Crystal, Symmetry, Functional, Result
WB4, P63/mmc, r2SCAN+rVV10, volume of the unit cell (Z = 2) 82.30 Å³
CeSn, P63/mmc, r2SCAN, volume of the unit cell (4 atoms) 132.7 Å³
gamma-GaSe, R3m, PET-OMAD-S+D3(BJ) (machine-learned potential), volume of the unit cell (hexagonal axes) 274.2 Å³; number of atoms in the cell 12
Zr2B, R3m, PBEsol, "volume of the unit cell (hexagonal axes, Z = 6) 297.3 Å³; volume per atom 16.51 Å³"
CaScBiTe2Se2, P2/m, optB88-vdW, volume of the unit cell 212.9 Å³; number of formula units Z 1
Ti5Si3, P63/mcm, mBEEF, volume of the unit cell 243.3 Å³; number of formula units Z 2
CsTl2NbTeSe3, Cm, HSE06, volume of the unit cell 590.7 Å³; number of atoms in the cell 16
CsLiMgS2, I-4m2, HSE06, volume of the unit cell (Z = 2) 249.7 Å³; volume per atom 24.97 Å³
LaCoAl5, P4/mmm, PET-OMat-S (machine-learned potential), volume of the unit cell 130.6 Å³; number of formula units Z 1
Pt10PbGe, P-1, HSE12, volume of the unit cell (Z = 1) 189.3 Å³; volume per atom 15.78 Å³
Mn3Co6Sn2As, Cmmm, r2SCAN, volume of the unit cell (Z = 4) 608.2 Å³
PbGe3S4, Pm, r2SCAN, volume of the unit cell (8 atoms) 184.0 Å³
Mo2C, P-3m1, PBEsol, volume of the unit cell (3 atoms) 36.77 Å³; volume per atom 12.26 Å³
Sc6Tl2InS3, C2/m, r2SCAN, volume of the unit cell 503.3 Å³; number of formula units Z 2
BiSbSTe2, C2/m, PBE+D3, volume of the unit cell (20 atoms) 633.1 Å³; volume per atom 31.66 Å³
Sr2TiBiO6, P4/mmm, PBEsol, volume of the unit cell (Z = 1) 139.8 Å³
Zr2Nb4C3, P-3m1, HSE06, volume of the unit cell 133.1 Å³; number of formula units Z 1; volume per atom 14.79 Å³
NdNiAl2, Cmcm, PBEsol, volume of the unit cell (Z = 4) 291.6 Å³
Sb4Se3SI4, Pm, SevenNet-0+D3(BJ) (machine-learned potential), volume of the unit cell (Z = 1) 388.1 Å³; volume per atom 32.34 Å³
KAuSe2, P4/mbm, PBE, volume of the unit cell (Z = 2) 234.0 Å³
ZrTaN3, R-3, r2SCAN, volume of the unit cell (hexagonal axes) 365.7 Å³; number of atoms in the cell 30
KBaTa2O6, Fm-3m, r2SCAN, volume of the unit cell (40 atoms) 528.4 Å³
AlBO3, Pbca, r2SCAN0, volume of the unit cell (Z = 16) 606.4 Å³
Ba2ZnAsBi, Ima2, PBE, volume of the unit cell (20 atoms) 697.4 Å³
NaHS, P21/m, PBEsol, volume of the unit cell 99.72 Å³; number of atoms in the cell 6
AlSF, P-1, optPBE-vdW, volume of the unit cell (6 atoms) 105.6 Å³
Li4Fe3MoO8, R-3m, r2SCAN+U, volume of the unit cell (hexagonal axes) 451.2 Å³; number of formula units Z 3; volume per atom 9.400 Å³
LaSbI6, P1, r2SCAN, volume of the unit cell (Z = 1) 347.4 Å³
MgTi2Pd3, P4/mmm, HSE06, volume of the unit cell (6 atoms) 93.07 Å³; volume per atom 15.51 Å³
SrLa4Al6O16, Pm, r2SCAN, volume of the unit cell 323.5 Å³; number of formula units Z 1
SiO2, Ibam, r2SCAN-L, volume of the unit cell (Z = 12) 458.6 Å³
Ga2BAs3, I-4m2, PBE, volume of the unit cell 243.8 Å³; number of atoms in the cell 12